[GGA-PBEsol] Sr2LuO3F (P4/nmm, No. 129): calculated smallest direct gap = 2.712 eV
[HSE06] Ga2Al2BAs5 (R3m, No. 160): calculated smallest direct gap = 0.935 eV
[rSCAN] BaPbHgO2Cl2 (Cm): calculated smallest direct gap = 3.460 eV
[ωB97X] BeSe2 (Pa-3, No. 205): calculated smallest direct gap = 6.480 eV
[HSE06] Mg2Hg2ZnS5 (R3m, No. 160): calculated smallest direct gap = 1.492 eV
[TASK] C14H14Cl2HgN2O (P-1, No. 2), at 3 GPa: calculated smallest direct gap = 2.623 eV
[GW (G0W0 from HSE06)] HgSb2SeSCl2 (Cm, No. 8): calculated smallest direct gap = 2.476 eV
[HSE06] Y4H11F (Cm, No. 8): calculated smallest direct gap = 2.357 eV
[HSE06] GaInS2 (R3m), on the lattice of ScInS2 (remark: doubtful: a control may not isolate what it is meant to, or may not be quite as described): calculated smallest direct gap = 1.472 eV
[optB88-vdW] ordered GaP0.8Sb0.2 (Cm, No. 8): calculated smallest direct gap = 0.770 eV
[HSE06] Li2GeBr4 (I4/mmm, No. 139): calculated smallest direct gap = 1.565 eV, hole mass (harmonic mean over directions) = 0.154 m_e
[N12-SX] Zn2Pb3SnS6 (P3m1, No. 156) (remark: doubtful: the gap is so narrow that the bands may be crossed or inverted): calculated smallest direct gap = 0.879 eV
[r²SCAN] TlPtSbO6 (P312, No. 149): calculated smallest direct gap = 0.911 eV
[HSE06] Na4ZnAs2 (R-3m, No. 166), -2.4% biaxial strain in the (0001) plane, other dimensions held: calculated smallest direct gap = 1.374 eV, energy relative to the unstrained cell = 5.871 meV/atom, mean in-plane stress, positive in tension = -1.520 GPa
[r2SCAN+D3(BJ)] Sb2SeSTe (Cc, No. 9): calculated smallest direct gap = 1.248 eV
[GGA-PBEsol] In2Ga3AlAs6 (C222, No. 21), +1.5% biaxial strain in the (001) plane (remark: doubtful: the gap is so narrow that the bands may be crossed or inverted): calculated smallest direct gap = 0.104 eV
[HSE06@PBE] Ta2MoO8 (Cmm2, No. 35): calculated smallest direct gap = 3.234 eV
[HSE03] Zn3SeTe2 (Cc, No. 9): calculated smallest direct gap = 1.971 eV
[PBEsol0] rhombohedral aluminum carbide (R-3m, No. 166), +1.8% shear strain between [0001] and [11-20]: calculated smallest direct gap = 3.567 eV, energy relative to the unstrained cell = 1.332 meV/atom, shear stress = 2.110 GPa
[HSE06] SrGa2P2 (R-3m, No. 166): calculated smallest direct gap = 0.977 eV
[HSE06+D3] Cl (chlorine) (Cmce, No. 64), at 1.5 GPa: calculated smallest direct gap = 4.287 eV
[HSE06+D3(BJ)] C9H6FeO8 (P-1, No. 2), at 1.5 GPa: calculated smallest direct gap = 3.705 eV
[HSE06+D3(BJ)] CN2OSe2 (P2_12_12_1, No. 19): calculated smallest direct gap = 2.347 eV
[WC] Pb3SeTe2 (Immm, No. 71): calculated smallest direct gap = 0.479 eV